PET-OMAD-S (machine-learned potential) run on CaBa₂Si₆ in R3̄ finished: shear modulus (Hill average) = 34.31 GPa, Young's modulus (Hill average) = 85.27 GPa, highest zone-centre vibration of the computed cell = 418.2 cm⁻¹, energy of mixing from BaSi2 and CaSi2 in the P-3m1 structure = 10.17 meV/atom, Poisson's ratio (Hill average) = 0.243, longitudinal speed of sound in a polycrystal = 5.154 km/s
PET-OMat-S (machine-learned potential) run on Ga₅P₄As in R3m finished: shear modulus (Hill average) = 47.16 GPa, Young's modulus (Hill average) = 116.2 GPa, elastic constant C11 = 142.1 GPa, elastic constant C12 = 41.67 GPa, elastic constant C13 = 32.10 GPa, elastic constant C33 = 152.8 GPa
PET-OMAD-S (machine-learned potential) run on Cu₂ScHfSi₂ in P2₁/m finished: shear modulus (Hill average) = 65.17 GPa, Young's modulus (Hill average) = 167.2 GPa, Poisson's ratio (Hill average) = 0.283, longitudinal speed of sound in a polycrystal = 5.355 km/s, transverse speed of sound in a polycrystal = 2.947 km/s, elastic Debye temperature = 396.5 K
EAM (force field) run on Ni₅Co in Cmmm finished: shear modulus (Hill average) = 81.69 GPa, Young's modulus (Hill average) = 212.8 GPa, Poisson's ratio (Hill average) = 0.303, longitudinal speed of sound in a polycrystal = 5.692 km/s, transverse speed of sound in a polycrystal = 3.027 km/s, elastic Debye temperature = 453.6 K